Computed values

Compound & Symmetry & Case & Method & Remark & Result \\
\hline
monoclinic Sr5Al2Sn7 & C2/m, No. 12 & - & DFT-r2SCAN & - & mean Bader charge on strontium atoms 1.36 e; mean Bader charge on aluminum atoms 0.81 e; mean Bader charge on tin atoms -1.20 e \\
tetragonal Sr2MnPd3Ge4 & P-4m2, No. 115 & - & DFT-r2SCAN & - & 4d-projected local density of states at the Fermi level per eV per strontium atom 0.34; 3d-projected local density of states at the Fermi level per eV per manganese atom 0.39; 4d-projected local density of states at the Fermi level per eV per palladium atom 0.25; 4s-projected local density of states at the Fermi level per eV per germanium atom 0.043; 4p-projected local density of states at the Fermi level per eV per germanium atom 0.46 \\
monoclinic Hg2Mo2TeO9 & P21/c, No. 14 & - & DFT-HSE06 & - & calculated direct gap E_g^dir 2.99 eV; calculated band gap including spin-orbit coupling 2.92 eV; calculated E_g^dir (with SOC) 2.99 eV \\
tetragonal Ca3MgS4 & P4/mmm, No. 123 & - & DFT-HSE06 & - & ion-clamped dielectric constant 4.63; index of refraction (n) 2.15; Δn 0.004; reflectance in the transparent region below the gap 0.133; electronic polarizability 22.8 Å³ per formula unit \\
Sc2Te3 & C2/m & - & r2SCAN+rVV10 & - & calculated direct gap E_g^dir 1.06 eV; calculated band gap including spin-orbit coupling 0.00 eV \\
orthorhombic Ca3Pd3TlPb2 & Amm2, No. 38 & - & DFT-r2SCAN & - & formation energy -0.67 eV per atom \\
hexagonal Cu3Ru3Ir2 & P-6m2, No. 187 & SL with (m, n) = (1, 1) & DFT-r2SCAN & - & formation energy 0.22 eV per atom \\
Si0.9Ti0.1O1.71N0.19 on a 4H-SiC substrate & - & - & r2SCAN with hybrid band edges & a learned potential made the glass; this method failed a lab check: barrier for electrons & conduction-band offset ΔE_c (insulator relative to the semiconductor) 2.131 eV \\
monoclinic Co2Ni & C2/m, No. 12 & - & DFT-r2SCAN & - & mean atoms-in-molecules (AIM) basin volume for Co 10.6 Å³; mean atoms-in-molecules (AIM) basin volume for Ni 10.8 Å³ \\
Ti3RuGa2Ge3 & Pnma & - & DFT-r2SCAN & - & ρ_calc 7.13 g/cm³; ΔE vs. competing phases 163 meV per atom; cohesive energy 4.61 eV per atom; DOS at E_F 0.46 per eV per atom \\
rhombohedral Ca4As2BrI & R-3m, No. 166 & [11-20], [1-100] shear strain component = +3% & DFT-r2SCAN & - & lowest Γ-point phonon frequency excluding acoustic modes (imaginary reported as negative) 41.00 cm^-1; average ε_∞ 5.458; isotropically averaged refractive index n(λ → ∞) 2.336 \\
orthorhombic V2RhGa & Pmmn, No. 59 & - & DFT-r2SCAN & - & mean atomic volume 13.7 Å³ per atom \\
trigonal Cd2MnTe3(01-13) & P3m1, No. 156 & - & r2SCAN+rVV10 & - & surface energy 0.45 J/m2 \\
monoclinic ZrNbRu2Si2 & Pm, No. 6 & - & DFT-r2SCAN & - & formation energy -0.84 eV per atom \\
LiSrYSe3 & C2/m & - & r2SCAN+rVV10 & - & electron effective mass along [010] 0.28 m_e; effective electron mass in the c direction 0.38 m_e; electron effective mass perpendicular to the bc plane 0.94 m_e \\
monoclinic LiB5O7(OH)2 & P21/c, No. 14 & - & DFT-r2SCAN & - & shear elastic modulus 16.5 GPa; elastic modulus 41.8 GPa; negative ratio of transverse to axial strain 0.27; ρ_calc 2.03 g/cm³; K 25.1 GPa; universal elastic anisotropy index 7.2 \\